Experimentally, TiS (P63/mmc) has a density of 4.46 g/cm³. When TiS (P-6m2) is calculated with r2SCAN, the distance to the convex hull is 0.0 meV atom⁻¹, the cohesive energy of the solid is 5.47 eV/atom, the D(EF) is 0.15 per eV per atom, the bare Sommerfeld coefficient is 0.68 mJ/(mol K²) and the crystallographic density Dx is 4.47 g/cm3. We ran r2SCAN on InBiSe2 (R3m) and found that its lowest zone-center optical phonon frequency (negative if imaginary) is 46.90 cm⁻¹, its isotropically averaged linear thermal expansion coefficient (TEC) at 300 K is 10.24 ppm/K, its Grüneisen constant γ at 300 K is 0.508, its isobaric heat capacity at 300 K is 98.60 J/(mol K) and its entropy at 298.15 K is 200.20 J/(mol K). We ran r2SCAN on Ti₃CoTe₆ (R3̄) and found that its distance to the convex hull is 51 meV atom⁻¹, its cohesive energy of the solid is 3.93 eV/atom, its D(EF) is 0.49 per eV per atom, its bare Sommerfeld coefficient is 11.7 mJ/(mol K²), its crystallographic density Dx is 6.49 g/cm3 and its E_form (SOC) is -0.688 eV/atom. We ran r2SCAN on ZrPbO₃ (Cm) and found that its phonon entropy at 50 K is 21.0 J/(mol K), its phonon entropy at 100 K is 49.5 J/(mol K), its phonon entropy at 200 K is 100.0 J/(mol K), its phonon entropy at 298 K is 139.0 J/(mol K), its phonon entropy at 600 K is 217.5 J/(mol K) and its phonon entropy at 1000 K is 279.5 J/(mol K). When GaAlPBi (Pmm2) is calculated with PBEsol, the lowest zone-center optical phonon frequency (negative if imaginary) is 52.33 cm⁻¹, the isotropically averaged linear thermal expansion coefficient (TEC) at 300 K is 5.149 ppm/K, the Grüneisen constant γ at 300 K is 0.612, the isobaric heat capacity at 300 K is 91.24 J/(mol K) and the entropy at 298.15 K is 134.04 J/(mol K). When MgV4GaC2 (P-6m2) is calculated with r2SCAN, the distance to the convex hull is 62 meV atom⁻¹, the cohesive energy of the solid is 5.25 eV/atom, the D(EF) is 0.52 per eV per atom, the bare Sommerfeld coefficient is 9.68 mJ/(mol K²) and the crystallographic density Dx is 5.35 g/cm3. We ran r2SCAN on In₂Ni₂Mg (Pmmn) and found that its distance to the convex hull is 42 meV atom⁻¹, its cohesive energy of the solid is 3.34 eV/atom, its D(EF) is 0.51 per eV per atom, its bare Sommerfeld coefficient is 6.00 mJ/(mol K²) and its crystallographic density Dx is 7.16 g/cm3. When Ta₂ZrNbN₄ (Pmm2) (on the lattice of HfZrTa2N4) is calculated with PBEsol+DMFT, the γel is 6.040 mJ/(mol K²). When Cs2RbCdF6 (Fm-3m) is calculated with r2SCAN, the distance to the convex hull is 20 meV atom⁻¹, the cohesive energy of the solid is 3.39 eV/atom, the D(EF) is 0.56 per eV per atom, the bare Sommerfeld coefficient is 13.2 mJ/(mol K²) and the crystallographic density Dx is 4.51 g/cm3. When SnAsSe₄ (C2/m) is calculated with r2SCAN+rVV10, the distance to the convex hull is 83 meV atom⁻¹, the cohesive energy of the solid is 3.08 eV/atom, the D(EF) is 0.40 per eV per atom, the bare Sommerfeld coefficient is 5.64 mJ/(mol K²), the crystallographic density Dx is 5.71 g/cm3 and the E_form (SOC) is -0.193 eV/atom. We ran r2SCAN on KRuO4 (I41/a) and found that its heat capacity at constant volume (50 K) is 40.2 J/(mol K), its heat capacity at constant volume (100 K) is 73.8 J/(mol K), its heat capacity at constant volume (200 K) is 103.2 J/(mol K), its heat capacity at constant volume (298 K) is 117.6 J/(mol K), its heat capacity at constant volume (600 K) is 138.0 J/(mol K) and its heat capacity at constant volume (1000 K) is 145.2 J/(mol K). We ran r2SCAN on GaVTi (P4/nmm) and found that its distance to the convex hull is 99 meV atom⁻¹, its cohesive energy of the solid is 4.38 eV/atom, its D(EF) is 0.65 per eV per atom, its bare Sommerfeld coefficient is 4.56 mJ/(mol K²) and its crystallographic density Dx is 6.24 g/cm3. We ran r2SCAN+rVV10 on Sc₂SeBr₂ (R3̄m) and found that its distance to the convex hull is 0.0 meV atom⁻¹, its cohesive energy of the solid is 4.65 eV/atom, its D(EF) is 0.47 per eV per atom, its bare Sommerfeld coefficient is 5.50 mJ/(mol K²) and its crystallographic density Dx is 4.54 g/cm3. When Pu₂KCl₆ (P3̄1m) is calculated with r2SCAN+rVV10, the distance to the convex hull is 60 meV atom⁻¹, the cohesive energy of the solid is 4.20 eV/atom, the D(EF) is 0.61 per eV per atom, the bare Sommerfeld coefficient is 12.87 mJ/(mol K²), the crystallographic density Dx is 4.23 g/cm3 and the E_form (SOC) is -2.348 eV/atom. We ran r2SCAN on amorphous Fe81B10Co9 (remark: a learned potential made the glass) and found that its phonon entropy Sph (T = 300 K) is 3.24 k_B per atom and its ZPE is 42.9 meV atom⁻¹. We ran r2SCAN on SnRh₄La₂Sb₃ (P4̄m2) and found that its distance to the convex hull is 0.0 meV atom⁻¹, its cohesive energy of the solid is 4.98 eV/atom, its D(EF) is 0.52 per eV per atom, its bare Sommerfeld coefficient is 12.3 mJ/(mol K²), its crystallographic density Dx is 8.97 g/cm3 and its E_form (SOC) is -0.927 eV/atom. When RhZrGe (P6̄2m) is calculated with r2SCAN, the distance to the convex hull is 18 meV atom⁻¹, the cohesive energy of the solid is 5.99 eV/atom, the D(EF) is 0.67 per eV per atom, the bare Sommerfeld coefficient is 4.74 mJ/(mol K²) and the crystallographic density Dx is 8.88 g/cm3. We ran r2SCAN on Al₄CuY₃ (Pmmn) and found that its distance to the convex hull is 97 meV atom⁻¹, its cohesive energy of the solid is 4.25 eV/atom, its D(EF) is 0.57 per eV per atom, its bare Sommerfeld coefficient is 10.72 mJ/(mol K²) and its crystallographic density Dx is 4.14 g/cm3. When Cd₂Zn₄NiFe (P4/mmm) is calculated with PBEsol+DMFT, the γel is 71.576 mJ/(mol K²). We ran r2SCAN on V6AlGe (Pm-3) and found that its distance to the convex hull is 53 meV atom⁻¹, its cohesive energy of the solid is 4.72 eV/atom, its D(EF) is 1.09 per eV per atom, its bare Sommerfeld coefficient is 20.56 mJ/(mol K²) and its crystallographic density Dx is 6.24 g/cm3. We ran r2SCAN on Ir₅Co₄Ta₄ (I4/m) and found that its distance to the convex hull is 31 meV atom⁻¹, its cohesive energy of the solid is 7.08 eV/atom, its D(EF) is 0.28 per eV per atom, its bare Sommerfeld coefficient is 8.6 mJ/(mol K²), its crystallographic density Dx is 17.05 g/cm3 and its E_form (SOC) is -0.443 eV/atom. When ordered HfGe₀.₅Si₀.₅ (P2₁/m) is calculated with r2SCAN, the distance to the convex hull is 0.0 meV atom⁻¹, the cohesive energy of the solid is 6.09 eV/atom, the D(EF) is 0.18 per eV per atom, the bare Sommerfeld coefficient is 0.84 mJ/(mol K²), the crystallographic density Dx is 10.84 g/cm3 and the E_form (SOC) is -0.781 eV/atom. When KZn₂BO₃Cl₂ (R32) is calculated with r2SCAN, the phonon entropy at 50 K is 35.1 J/(mol K), the phonon entropy at 100 K is 92.7 J/(mol K), the phonon entropy at 200 K is 182.7 J/(mol K), the phonon entropy at 298 K is 247.5 J/(mol K), the phonon entropy at 600 K is 379.8 J/(mol K) and the phonon entropy at 1000 K is 487.8 J/(mol K). We ran PBEsol+DMFT on NbTiCN (P4/mmm) and found that its γel is 4.172 mJ/(mol K²). We ran r2SCAN on Cu₅Pd₄Nb (P1̄) and found that its distance to the convex hull is 69 meV atom⁻¹, its cohesive energy of the solid is 4.38 eV/atom, its D(EF) is 0.46 per eV per atom, its bare Sommerfeld coefficient is 10.9 mJ/(mol K²) and its crystallographic density Dx is 10.25 g/cm3. We ran PBEsol+DMFT on Zn₂PdTi (F4̄3m) and found that its γel is 5.656 mJ/(mol K²). When Bi₂HfSr (R3̄m) is calculated with r2SCAN+rVV10, the distance to the convex hull is 0.0 meV atom⁻¹, the cohesive energy of the solid is 4.10 eV/atom, the D(EF) is 0.18 per eV per atom, the bare Sommerfeld coefficient is 1.68 mJ/(mol K²), the crystallographic density Dx is 9.04 g/cm3 and the E_form (SOC) is -0.657 eV/atom. We ran PBEsol+DMFT on alpha-Cr₂Ti and found that its γel is 4.509 mJ/(mol K²). We ran r2SCAN on Fe14NiRh (Cmmm) and found that its distance to the convex hull is 10 meV atom⁻¹, its cohesive energy of the solid is 4.77 eV/atom, its D(EF) is 0.50 per eV per atom, its bare Sommerfeld coefficient is 18.7 mJ/(mol K²) and its crystallographic density Dx is 8.22 g/cm3. Experimentally, Ca3B2O6 (R-3c) has a heat capacity of 187.9 J/(mol K) (298 K). We ran r2SCAN, quasi-harmonic to first order, at constant pressure, with the electrons' part, if any on Ca₃B₂O₆ (Pnnm) and found that its r2SCAN isobaric heat capacity at 300 K is 187 J/(mol K). We ran r2SCAN on Pt₃LaSi₂ (C2/m) and found that its distance to the convex hull is 90 meV atom⁻¹, its cohesive energy of the solid is 6.09 eV/atom, its D(EF) is 0.44 per eV per atom, its bare Sommerfeld coefficient is 6.18 mJ/(mol K²), its crystallographic density Dx is 11.94 g/cm3 and its E_form (SOC) is -1.018 eV/atom. We ran r2SCAN on IrTi₃N (Pm3̄m) and found that its distance to the convex hull is 91 meV atom⁻¹, its cohesive energy of the solid is 6.41 eV/atom, its D(EF) is 0.59 per eV per atom, its bare Sommerfeld coefficient is 7.00 mJ/(mol K²), its crystallographic density Dx is 8.64 g/cm3 and its E_form (SOC) is -1.224 eV/atom.